Calculated properties

CsN₃O₄ (Pca2₁) by DFT (r2SCAN) → unit cell volume (64 atoms) 1053 Å³
Li4SnSiS6 (P1) by SevenNet-0 (machine-learned potential) → unit cell volume 257.3 Å³, number of formula units Z 1
Ag₂GeTe₃ (Cm) by DFT (r2SCAN) → unit cell volume 376.8 Å³, number of atoms in the cell 12
ZrNbN2 (C2/m) by PET-OMAD-S (machine-learned potential) → unit cell volume (16 atoms) 176.8 Å³, volume per atom 11.05 Å³
Cd3HgSe4 (Cm) by DFT (r2SCAN) → unit cell volume 464.8 Å³, number of atoms in the cell 16
RbFeCl4 (R-3m) by r²SCAN+U+rVV10 → unit cell volume (hexagonal axes) 1428 Å³, number of formula units Z 9, volume per atom 26.44 Å³
KAg₃Se₂ (C2/m) by DFT (r2SCAN) → unit cell volume (Z = 4) 580.1 Å³, volume per atom 24.17 Å³
InGa₂Se₃ (P1) by r²SCAN+rVV10 → unit cell volume (Z = 2) 313.4 Å³
Al2SiO5 (Imm2) by DFT (r2SCAN) → unit cell volume 437.3 Å³, number of formula units Z 6, volume per atom 9.110 Å³
Ba2LuFeO6 (Fm-3m) by LAK (remark: not the ground state) → unit cell volume 555.9 Å³, number of atoms in the cell 40
CrCl2 (P21/c) by r²SCAN+U → unit cell volume 289.4 Å³, number of atoms in the cell 12, volume per atom 24.12 Å³
shandite Co₃Sn₂S₂ by DFT (PBE) → unit cell volume (hexagonal axes, 21 atoms) 331.0 Å³
LiZnI₅ (P2) by DFT (r2SCAN) → unit cell volume 306.3 Å³, number of atoms in the cell 7
AlAsSSe₃ (P1) by HISS+SOC → unit cell volume (6 atoms) 161.7 Å³
LuF₃ (Pm3̄m) by DFT (PBE) → unit cell volume (4 atoms) 76.72 Å³, volume per atom 19.18 Å³
HfAgGa (P6̄m2) by DFT (PBEsol) → unit cell volume (Z = 1) 52.35 Å³